Simulation summary

| Formula | Space group | Functional | 50 K vibrational entropy [J/(mol K)] | 100 K vibrational entropy [J/(mol K)] | 200 K vibrational entropy [J/(mol K)] | 298 K vibrational entropy [J/(mol K)] | 600 K vibrational entropy [J/(mol K)] | 1000 K vibrational entropy [J/(mol K)] |
|---|---|---|---|---|---|---|---|---|
| In₄SSe₃ | P6₃mc | r2SCAN+rVV10 | 57.6 | 132.8 | 244.8 | 319.2 | 455.2 | 556.0 |